Calculated properties

Crystal, Space group, Method, Result
Ba3Ti2S7, "I4/mmm, #139", DFT (PBEsol), cell volume (24 atoms) 558.9 Å³
NpB2O6, "C2, #5", r²SCAN+rVV10, cell volume (Z = 2) 224.1 Å³; volume per atom 12.45 Å³
B2 ZrRu, -, DFT (PBE), cell volume 34.82 Å³; number of formula units Z 1
Zr2AlO, "P6_3/mmc, #194", GAM, cell volume 128.5 Å³; number of formula units Z 2
In2GaAs3, "P3m1, #156", DFT (PBE), cell volume 165.6 Å³; number of atoms in the cell 6
Pt3Cu2Zn4, "C2/m, #12", r2SCAN meta-GGA, cell volume 246.6 Å³; number of atoms in the cell 18
Pt2BiN3, "P2_1, #4", PET-MAD-S 1.6 (machine-learned potential), cell volume (12 atoms) 187.3 Å³
YNi3Ga2, P-62m, r2SCAN meta-GGA, cell volume 265.9 Å³; number of atoms in the cell 18